First-principles data

Sr₂Au₆GeSi [Pmmn] by r²SCAN -> energy above hull (E_hull) 33 meV atom⁻¹, cohesive energy 3.81 eV atom⁻¹, D(EF) 0.39 per eV per atom, bare electronic specific heat coefficient γ 9.2 mJ/(mol K²), density ρ 10.77 g/cm³, heat of formation with spin-orbit effects included -0.551 eV atom⁻¹
corundum-type vanadium trioxide (V2O3) [R-3c] by PBEsol+DMFT -> electronic specific heat coefficient 80.35 mJ/(mol K²)
Pd5Ag3 [Cmmm] by PBEsol+DMFT -> electronic specific heat coefficient 10.408 mJ/(mol K²)
Mo₃Cr₃Si₂ (molybdenum chromium silicide) [R32] by r²SCAN -> energy above hull (E_hull) 74 meV atom⁻¹, cohesive energy 4.78 eV atom⁻¹, D(EF) 0.53 per eV per atom, bare electronic specific heat coefficient γ 10.08 mJ/(mol K²), density ρ 7.94 g/cm³
Y-Nb-Fe compound YNbFe₂ [P4/mmm] by r²SCAN -> energy above hull (E_hull) 199 meV atom⁻¹, cohesive energy 4.79 eV atom⁻¹, D(EF) 0.82 per eV per atom, bare electronic specific heat coefficient γ 7.76 mJ/(mol K²), density ρ 6.79 g/cm³
Ba2PO3N [Pnma] by r²SCAN -> S_vib(50 K) 19.6 J/(mol K), S_vib(100 K) 59.5 J/(mol K), S_vib(200 K) 123.2 J/(mol K), S_vib(298 K) 170.8 J/(mol K), S_vib(600 K) 272.3 J/(mol K), S_vib(1000 K) 356.3 J/(mol K)
SrMnRuAs2 [I-4m2] by r²SCAN -> energy above hull (E_hull) 104 meV atom⁻¹, cohesive energy 4.16 eV atom⁻¹, D(EF) 0.44 per eV per atom, bare electronic specific heat coefficient γ 5.25 mJ/(mol K²), density ρ 6.52 g/cm³
CuPdSe3 [P21/m] by r²SCAN -> energy above hull (E_hull) 88 meV atom⁻¹, cohesive energy 3.30 eV atom⁻¹, D(EF) 0.38 per eV per atom, bare electronic specific heat coefficient γ 4.50 mJ/(mol K²), density ρ 6.52 g/cm³
TiWN2 [P-6m2] by PBEsol+DMFT -> electronic specific heat coefficient 3.852 mJ/(mol K²)
Sr-Fe-Pt-Sn compound Sr₂FePtSn₆ [Amm2] by PBEsol+DMFT -> electronic specific heat coefficient 11.28 mJ/(mol K²)
K₂MnCr₂Te₆ (potassium manganese chromium telluride) [C2/m] by r²SCAN+rVV10 -> energy above hull (E_hull) 27 meV atom⁻¹, cohesive energy 3.21 eV atom⁻¹, D(EF) 0.21 per eV per atom, bare electronic specific heat coefficient γ 5.4 mJ/(mol K²), density ρ 4.90 g/cm³, heat of formation with spin-orbit effects included -0.682 eV atom⁻¹
amorphous Ge₂₂Sb₉Te₄₅Se₂₄ by r²SCAN+rVV10 (remark: a learned potential made the glass) -> S_vib(300 K) 5.52 k_B per atom, zero-point energy 21.8 meV atom⁻¹
TaOsP [Pnma] by r²SCAN, harmonic -> r2SCAN upper-to-lower edge frequency ratio of the lowest phonon band gap (1 if no gap) 1.59, zero-point energy EZP from r2SCAN phonons 38.8 meV atom⁻¹, entropy of lattice vibrations at 298 K at the r2SCAN level 91.8 J/(mol K)
Mo [Im-3m] by PBEsol+DMFT -> electronic specific heat coefficient 1.517 mJ/(mol K²); vs lab value: Sommerfeld coefficient 1.83 mJ/(mol K²) (natural isotopic composition)
TaNbN2 [Cmc21] by PET-OMAD-S (machine-learned potential) -> min. optical phonon freq. at Γ (imag. as negative) 171.5 cm-1, αV/3 (300 K) 5.399 10⁻⁶/K, Grüneisen parameter at room temperature 1.676, Cp (300 K) 76.32 J/(mol K), entropy at 298.15 K 68.04 J/(mol K)
Fe-Zn compound Fe₂Zn₃ [P-3m1] by PBEsol+DMFT -> electronic specific heat coefficient 126.05 mJ/(mol K²)
CuCr2O5 [C2/c] by r²SCAN+U -> energy above hull (E_hull) 123 meV atom⁻¹, D(EF) 0.09 per eV per atom, bare electronic specific heat coefficient γ 1.68 mJ/(mol K²), density ρ 5.19 g/cm³
TeSe2 [R-3m] by r²SCAN+rVV10 -> isochoric heat capacity CV at T = 50 K 37.8 J/(mol K), isochoric heat capacity CV at T = 100 K 60.3 J/(mol K), isochoric heat capacity CV at T = 200 K 70.5 J/(mol K), isochoric heat capacity CV at T = 298 K 72.9 J/(mol K), isochoric heat capacity CV at T = 600 K 74.4 J/(mol K), isochoric heat capacity CV at T = 1000 K 74.7 J/(mol K)
La₂PdN (lanthanum palladium nitride) [Cmcm] by r²SCAN -> energy above hull (E_hull) 56 meV atom⁻¹, cohesive energy 5.32 eV atom⁻¹, D(EF) 0.50 per eV per atom, bare electronic specific heat coefficient γ 4.72 mJ/(mol K²), density ρ 7.54 g/cm³
MgInSi (magnesium indium silicide) [P2₁/m] by r²SCAN -> energy above hull (E_hull) 81 meV atom⁻¹, cohesive energy 2.95 eV atom⁻¹, D(EF) 0.26 per eV per atom, bare electronic specific heat coefficient γ 1.86 mJ/(mol K²), density ρ 4.21 g/cm³
V₂CS(11-20) surface [R-3m], 6.1 Å slab by PBEsol+DMFT -> electronic specific heat coefficient 16.084 mJ/(mol K²)
Ti₅CuSb₃ (titanium copper antimonide) [P6₃/mcm] by r²SCAN -> S_vib(50 K) 20.7 J/(mol K), S_vib(100 K) 82.8 J/(mol K), S_vib(200 K) 197.1 J/(mol K), S_vib(298 K) 278.1 J/(mol K), S_vib(600 K) 429.3 J/(mol K), S_vib(1000 K) 542.7 J/(mol K)
spinel Yb₂CdSe₄ by r²SCAN+rVV10 -> energy above hull (E_hull) 66 meV atom⁻¹, cohesive energy 3.90 eV atom⁻¹, D(EF) 0.52 per eV per atom, bare electronic specific heat coefficient γ 8.54 mJ/(mol K²), density ρ 6.64 g/cm³, heat of formation with spin-orbit effects included -1.548 eV atom⁻¹; vs lab value: density 6.6 g/cm³ (spinel)
Ta2Nb2GeSi [P4mm] by PBEsol+DMFT -> electronic specific heat coefficient 7.428 mJ/(mol K²)